With DFT (r2SCAN), we obtain for diamond (100) contacted by PdZn an interfacial energy of 4.38 J/m².